{"compound": "Zn2Mg3S3Se2", "space_group": "R3m, No. 160", "method": "CHGNet 0.3.0 (machine-learned potential)", "atomic volume [Å³ per atom]": 23.5}
{"compound": "Ta3N2", "space_group": "C2/m, No. 12", "method": "r2SCAN", "E_f [eV per atom]": -0.96}
{"compound": "Cu2ZnSiSe4", "space_group": "Pmn21", "experiment": "band gap = 2.2 eV (wurtz-stannite, 300 K, indirect)", "method": "DD-r2SCANH with spin-orbit coupling", "calculated bandgap energy [eV]": 1.71}
{"compound": "In3GaSe2S2", "space_group": "R3m", "system": "+3% uniaxial strain along [11-20]", "method": "rVV10", "minimum optical phonon frequency ω_min at the Γ point (imaginary modes negative) [cm-1]": 19.19}
{"compound": "Bi2CaSr6F10(107) surface", "space_group": "I4/mmm, No. 139", "method": "r2SCAN", "surface formation energy [J/m²]": 0.55}
{"compound": "RuCo3La2As4", "space_group": "P-4m2, No. 115", "method": "r2SCAN", "Fermi-level density of states [per eV per atom]": 0.52}
{"compound": "La2ScRh3As4", "space_group": "P-4m2", "method": "r2SCAN", "ε″ (interband, 3 eV)": 11, "ε″ (interband, 5 eV)": 9.6}
{"compound": "CdLa2VO6", "space_group": "R-3", "method": "PBEsol", "minimum optical phonon frequency ω_min at the Γ point (imaginary modes negative) [cm-1]": 76.08}
{"compound": "In4ZnP4S(11-20) surface", "space_group": "R3m, No. 160", "system": "In4ZnP4S termination above In4ZnP4S, from the bulk band edges", "method": "HSE06", "VBM depth below vacuum [eV]": 5.44}
{"compound": "hexagonal C(0001) contact on NaCl-type TbN(100)", "method": "r2SCAN+rVV10 with HSE06 band edges", "remark": "this method failed a lab check: a barrier's change between two metals on one substrate; 4f levels left out", "Schottky barrier to the conduction band [eV]": 0.46, "Schottky barrier to the valence band [eV]": 0.27}
{"compound": "Sc4S3O4", "space_group": "Amm2, No. 38", "method": "PBEsol", "minimum optical phonon frequency ω_min at the Γ point (imaginary modes negative) [cm-1]": 89.53, "mean high-frequency relative permittivity": 8.216, "directionally averaged long-wavelength refractive index": 2.866}
{"compound": "C14 Cr2Ti", "experiment": "bulk modulus = 159 GPa (C14)", "method": "r2SCAN, Reuss's bound at 300 K", "K_0 [GPa]": 206}
{"compound": "GaFe4Ti", "space_group": "F-43m, No. 216", "method": "r2SCAN", "saturation magnetization [T]": 1.10, "spin polarization at the Fermi level [%]": 33}
{"compound": "Al3Ga2InP6", "space_group": "P1, No. 1", "method": "LDA", "calculated maximum gap around the Fermi energy [eV]": 1.493, "calculated energy gap between occupied and unoccupied states [eV]": 1.493}
{"compound": "Al4NiTb", "space_group": "Cmcm, No. 63", "method": "r2SCAN", "remark": "metallic, and in good metals electrons carry most of the heat", "ratio of bulk modulus to shear modulus": 1.51, "speed of longitudinal sound waves [km/s]": 5.99, "S-wave velocity V_S [km/s]": 3.55, "mean sound velocity v_m [km/s]": 3.93, "Θ_D [K]": 455, "minimum lattice thermal conductivity κ_min [W/m·K]": 1.1}
{"compound": "CuZn(110) on MgB2(10−11) (aluminium diboride structure)", "method": "r2SCAN+rVV10", "work of separation [J/m²]": 2.39, "work of adhesion (capped at twice the metal surface energy) [J/m²]": 2.39, "Young–Dupré contact angle [deg]": 61, "interfacial separation [angstrom]": 1.83}
{"compound": "ZrP2S6", "space_group": "P4_2/m, No. 84", "method": "r2SCAN", "mean Zr Bader volume [Å³]": 12.8, "mean P Bader volume [Å³]": 10.7, "mean S Bader volume [Å³]": 29.6}
{"compound": "GaPdNi3La", "space_group": "P2/m, No. 10", "method": "r2SCAN", "unscreened free-carrier plasma energy ħω_p [eV]": 3.48, "minimum unscreened plasma energy over polarizations [eV]": 2.70, "first (lowest) plasmon energy [eV]": 12.35, "−ε′/ε″ (633 nm)": 0.35, "solar absorptance of an opaque sample [%]": 37, "visible transmittance T_vis at a film thickness of 10 nm [%]": 24}
{"compound": "3R-Ta2CS2", "space_group": "R-3m", "system": "+1% biaxial strain in the (0001) plane", "method": "r2SCAN+D3(BJ)", "atomic volume [Å³ per atom]": 16.0}
{"compound": "FrAu", "space_group": "Fm-3m", "method": "r2SCAN", "density [g/cm^3]": 6.97, "decomposition energy (negative if stable) [meV per atom]": 63}
{"compound": "InLu3C2F4", "space_group": "Cm, No. 8", "method": "PBEsol", "Debye temperature from elastic constants [K]": 351.7}
{"compound": "1L h-BN in contact with IrTe2", "method": "r2SCAN+rVV10 with HSE06 band edges", "Schottky barrier to the conduction band [eV]": 3.712, "Schottky barrier to the valence band [eV]": 1.908}
{"compound": "SbPO4", "space_group": "Cmcm, No. 63", "method": "r2SCAN+rVV10", "electron band mass [mₑ]": 0.68}
{"compound": "Zn3Au2NiSc3", "space_group": "P-62m, No. 189", "method": "r2SCAN", "absorption cross section per unit volume of a small sphere in water from 400 to 700 nm [μm²/μm³]": 19, "absorption cross section per unit volume of a small sphere in water from 700 to 1350 nm [μm²/μm³]": 5.9}